First-principles data

According to GGA-PBEsol, ZrTaNb2Ge2 (P4mm) has a conventional cell volume (6 atoms) of 104.4 Å³.